DFT results

| compound | space group | theory | result |
|---|---|---|---|
| monoclinic V3AuO9 | C2/c | r2SCAN | electron Fröhlich coupling constant 1.63; electron-polaron binding energy E_b 147 meV; polaronic electron mass 2.2 m0; average ħω_LO 88 meV |
| orthorhombic Al2Ca5P6 | Pbam | r2SCAN | electron Fröhlich coupling constant 0.735; electron-polaron binding energy E_b 29 meV; polaronic electron mass 0.53 m0; dimensionless Fröhlich hole–phonon coupling constant 1.08; h⁺ polaron binding energy 42 meV; hole polaron effective mass 0.88 m0 |
| tetragonal ordered CuIn0.5Al0.5Se2 | I-4 | r2SCAN | electron Fröhlich coupling constant 0.185; electron-polaron binding energy E_b 5.3 meV; polaronic electron mass 0.11 m0; dimensionless Fröhlich hole–phonon coupling constant 0.563; h⁺ polaron binding energy 16 meV; average ħω_LO 29 meV |
| trigonal ordered MgTe0.5S0.5 | P3m1 | r2SCAN+rVV10 and r2SCAN | electron Fröhlich coupling constant 0.779; electron-polaron binding energy E_b 33 meV; polaronic electron mass 0.31 m0; dimensionless Fröhlich hole–phonon coupling constant 1.59; h⁺ polaron binding energy 69 meV; hole polaron effective mass 1.6 m0 |
| orthorhombic Ta2MgO6 | Pbcn | r2SCAN | electron Fröhlich coupling constant 4.68; electron-polaron binding energy E_b 396 meV; average ħω_LO 79 meV |
| orthorhombic Ag2BaGeS4 | I222 | r2SCAN | electron Fröhlich coupling constant 1.15; electron-polaron binding energy E_b 26 meV; polaronic electron mass 0.34 m0; dimensionless Fröhlich hole–phonon coupling constant 1.50; h⁺ polaron binding energy 34 meV; hole polaron effective mass 0.63 m0 |
| trigonal BaZnS2O8 | P-3 | r2SCAN | electron Fröhlich coupling constant 3.37; electron-polaron binding energy E_b 158 meV; polaronic electron mass 1.1 m0; dimensionless Fröhlich hole–phonon coupling constant 7.25; average ħω_LO 45 meV |
| Mg2Si | Fm-3m | r2SCAN | electron Fröhlich coupling constant 0.256; electron-polaron binding energy E_b 11 meV; polaronic electron mass 0.27 m0; dimensionless Fröhlich hole–phonon coupling constant 0.353; h⁺ polaron binding energy 16 meV; hole polaron effective mass 0.45 m0 |
| orthorhombic ScErS3 | Pnma | r2SCAN | electron Fröhlich coupling constant 1.75; electron-polaron binding energy E_b 72 meV; polaronic electron mass 1.6 m0; dimensionless Fröhlich hole–phonon coupling constant 1.37; h⁺ polaron binding energy 57 meV; hole polaron effective mass 0.78 m0 |
| t-ZrO2 | - | r2SCAN | electron Fröhlich coupling constant 2.49; electron-polaron binding energy E_b 175 meV; polaronic electron mass 1.5 m0; average ħω_LO 68 meV |
| orthorhombic Ge2O7S | Pmn21 | r2SCAN+rVV10 and r2SCAN | electron Fröhlich coupling constant 2.28; electron-polaron binding energy E_b 137 meV; polaronic electron mass 0.87 m0; dimensionless Fröhlich hole–phonon coupling constant 16.1; average ħω_LO 58 meV |
| orthorhombic MgBa2AsP | Cmc21 | r2SCAN+rVV10 and r2SCAN | electron Fröhlich coupling constant 1.02; electron-polaron binding energy E_b 28 meV; polaronic electron mass 0.54 m0; dimensionless Fröhlich hole–phonon coupling constant 1.16; h⁺ polaron binding energy 32 meV; hole polaron effective mass 0.69 m0 |
| tetragonal BeAg2GeS4 | I-4 | r2SCAN | electron Fröhlich coupling constant 0.429; electron-polaron binding energy E_b 17 meV; polaronic electron mass 0.26 m0; average ħω_LO 40 meV |
| rhombohedral InSmBa3S6 | R-3c | r2SCAN+rVV10 and r2SCAN | electron Fröhlich coupling constant 1.74; electron-polaron binding energy E_b 58 meV; polaronic electron mass 0.71 m0; dimensionless Fröhlich hole–phonon coupling constant 3.03; h⁺ polaron binding energy 105 meV; hole polaron effective mass 3.5 m0 |
| tetragonal Bi2TmO4I | P4/mmm | r2SCAN | electron Fröhlich coupling constant 1.21; electron-polaron binding energy E_b 50 meV; polaronic electron mass 0.29 m0; average ħω_LO 42 meV |
| trigonal Tb2O2S | P-3m1 | r2SCAN | electron Fröhlich coupling constant 1.65; electron-polaron binding energy E_b 97 meV; polaronic electron mass 0.88 m0; dimensionless Fröhlich hole–phonon coupling constant 2.35; h⁺ polaron binding energy 140 meV |